With MACE-MPA-0 (machine-learned potential), we obtain for rhombohedral Ni₂Cr₂C (space group R3̄m) a Hill shear modulus of 64.57 GPa, a modulus of elasticity (Hill average) of 172.8 GPa, a C11 of 260.2 GPa, a C12 of 124.1 GPa, a C13 of 132.1 GPa and a C33 of 313.5 GPa.

With PET-MAD-S 1.6 (machine-learned potential), we obtain for trigonal Al₂BP₂As (space group P3m1) a Hill shear modulus of 60.26 GPa, a modulus of elasticity (Hill average) of 148.8 GPa, a C11 of 173.0 GPa, a C12 of 50.45 GPa, a C13 of 43.84 GPa and a C33 of 221.7 GPa.